{"compound": "ZnMgSi2O6", "space_group": "Cm, no. 8", "method": "PBE", "volume of the unit cell [Å³]": 211.1, "number of formula units Z": 2, "volume per atom [Å³]": 10.55}
{"compound": "Ag2Cu2Rh3", "space_group": "I4/mmm, no. 139", "method": "r2SCAN", "conventional cell volume (Z = 2) [Å³]": 198.1}
{"compound": "SnInAg2", "space_group": "P2_1/m, no. 11", "method": "MACE-MPA-0 (machine-learned potential)", "remark": "doubtful: it relaxed to a cell whose proportions differ from the given one's by over 8%", "cell volume [Å³]": 176.8, "number of formula units Z": 2, "volume per atom [Å³]": 22.10}
{"compound": "Ga2CuIr2CrTi2", "space_group": "Fmm2, no. 42", "method": "PBEsol", "volume of the conventional unit cell [Å³]": 869.5, "number of formula units Z": 8}
{"compound": "NbTa3CN3", "space_group": "Cm, no. 8", "method": "r2SCAN", "unit cell volume [Å³]": 212.1, "number of formula units Z": 2}
{"compound": "WMnFeZn", "space_group": "F-43m", "method": "PBEsol", "unit cell volume [Å³]": 195.0, "number of atoms in the cell": 16}
{"compound": "RaO", "space_group": "P63/mmc", "method": "PBEsol", "unit-cell volume (4 atoms) [Å³]": 87.65}
{"compound": "TiHf2Ba3O9", "space_group": "P-3m1, no. 164", "method": "HSE06", "unit-cell volume [Å³]": 207.7, "number of atoms in the cell": 15}
{"compound": "W7CrSr24O48", "space_group": "P-1, no. 2", "method": "r2SCANh", "unit-cell volume [Å³]": 1126, "number of formula units Z": 1, "volume per atom [Å³]": 14.08}
{"compound": "PdTiHf", "space_group": "P4/mmm, no. 123", "method": "r2SCAN", "volume of the conventional unit cell [Å³]": 105.9, "number of formula units Z": 2, "volume per atom [Å³]": 17.65}
{"compound": "LuBiSe2", "space_group": "R-3m", "method": "r2SCAN+rVV10", "conventional cell volume (hexagonal axes, 12 atoms) [Å³]": 351.1}
{"compound": "NbZrTe4", "space_group": "C2/m, no. 12", "method": "r2SCAN", "conventional cell volume [Å³]": 363.0, "number of formula units Z": 2, "volume per atom [Å³]": 30.25}
{"compound": "MnNi3", "space_group": "P63/mmc", "method": "MEAM (force field)", "cell volume V (8 atoms) [Å³]": 90.64, "volume per atom [Å³]": 11.33}
{"compound": "MgLiPS4", "space_group": "I-4, no. 82", "method": "r2SCAN+rVV10", "volume of the conventional unit cell (Z = 2) [Å³]": 312.9}
{"compound": "cadmium cobaltite (CdCo2O4)", "space_group": "Pmmn, no. 59", "method": "PBE", "unit cell volume (Z = 4) [Å³]": 307.4}
{"compound": "BaZrZn4", "space_group": "P6/mmm", "method": "r2SCAN", "unit cell volume (6 atoms) [Å³]": 133.2}